First-principles data

With r²SCAN, we obtain for Cs3RbAu4O4 (Imm2) a conventional cell volume of 631.8 Å³ and a number of formula units Z of 2.
With rVV10, we obtain for HfTiV2Se8 (C2/m) a conventional cell volume of 541.9 Å³ and a number of formula units Z of 2.